Compound, Space group, Method, Mean distance from Sn to its 3 nearest neighbours [Å], Mean distance from Ge to its 3 nearest neighbours [Å]
Sn₇GeTe₈, "Cm, No. 8", rev-vdW-DF2, 3.020, 2.818